Simulation summary

tetragonal GaPd2Hf2Sb (#122) (T = 300 K) was studied in r²SCAN, where its frequency below which heat is carried (50%) equals 46 cm-1 and its frequency below which heat is carried (90%) equals 112 cm-1.
Within r²SCAN with spin–orbit coupling, mobile holes (h⁺) in trigonal ZnAgLaAs2 (#156) (remark: The undoped crystal's own electrons and holes change the coefficient by 10 μV/K or more up to 10¹⁸ per cm³ at 600 K and up to 10¹⁹ at 900 K, and the second set's often at heavier doping and lower temperature too. Those values hang on the gap, and on giving electrons and holes the same relaxation time. r2SCAN usually makes a gap too narrow. HSE06 gives these bands a gap of 0.71 eV) is found to have a highest power factor over relaxation time (with a coefficient of at least 100 microvolt per K, 300 K) of 5.1 ×10¹⁰ W/(m K² s) and a highest power factor over relaxation time (with a coefficient of at least 100 microvolt per K, 600 K) of 22 ×10¹⁰ W/(m K² s).
monoclinic Li3AtBr2 (#9) was studied in r²SCAN+rVV10, where its volume equals 27.8 Å³/atom.
Within r²SCAN with HSE06 band edges, Ru in an interstitial position in GaAs is found to have a zero phonon line (electron capture at charge +2) of 1.11 eV, a relaxation energy (electron capture at charge +2) of 0.16 eV, a mean phonon energy (electron capture at charge +2) of 22 meV, a lower bound on the Huang Rhys factor (electron capture at charge +2) of 7.1, a classical barrier to nonradiative capture (electron capture at charge +2) of 1.45 eV and an emission peak if radiative (electron capture at charge +2) of 0.95 eV.
cubic PtYSb (#216) (T = 300 K) was studied in r²SCAN, where its cubic forces at classical thermal displacements percent of harmonic equals 16, its four phonon percent of heat carrying phonons scattering equals 7 and its tunnelling percent of conductivity equals 1.
tetragonal BiInMg2 (#123) was studied in r²SCAN+rVV10, where its electrons per atom (filled shells, In 5s) equals 1.7, its band centre from the Fermi level (filled shells, In 5s) equals -5.19 eV, its electrons per atom (filled shells, In 5p) equals 2.6, its band centre from the Fermi level (filled shells, In 5p) equals -3.02 eV, its electrons per atom (filled shells, Bi 6s) equals 1.9 and its band centre from the Fermi level (filled shells, Bi 6s) equals -11.19 eV.
norrishite (Mn2LiKSi4O12) was studied in r²SCAN+U, where its energy of formation equals -2.76 eV/atom.
Within r²SCAN, cubic CuNi6Sc12 (#204) is found to have a quadrupole coupling size (Ni) of 26.7 MHz, a highest NQR line (Ni) of 14.9 MHz and a field gradient Vzz (Cu) of 0.00 ×10²¹ V/m².
orthorhombic HgCsF5 (#74) was studied in r²SCAN, where its net spin moment (with spin-orbit coupling) equals 0.16 μB per formula unit.
Within MS0, hexagonal Ga3Ag2Sr (#191) is found to have an energy of formation of -0.35 eV/atom.
Within LDA, an isolated sheet of Ga3In3STe5 (remark: doubtful) is found to have an ionization energy of 5.36 eV.
Within r²SCAN, orthorhombic SnAs3 (#25) is found to have a states at Fermi level with spin-orbit coupling of 0.33 per eV per atom.
Within HSE06, a configurationally random alloy of ZrSe1.875S1.125 (#11) is found to have a theoretical band gap of 1.45 eV.
Within r²SCAN, tetragonal Zn4PdRh2 (#139) is found to have a nearest neighbours (Pd–Zn) of 2.57 Å and a nearest neighbours (Rh–Zn) of 2.57 Å.
β-SiBr4 was studied in r²SCAN+rVV10 shifted to the HSE06 gap, where its onset of direct absorption at 1 per μm equals 5.60 eV, its theoretical onset above band gap equals 0.25 eV, its onset of direct absorption at 10 per μm equals 5.79 eV, its direct absorption at 589 nm equals 0.00 per μm and its efficiency of an ideal solar cell 0.5 μm thick by direct absorption equals 0.0 %.
tetragonal In2LiAgSe4 (#82) was studied in PBEsol (remark: without LO-TO splitting), where its top optical phonon equals 334 cm-1.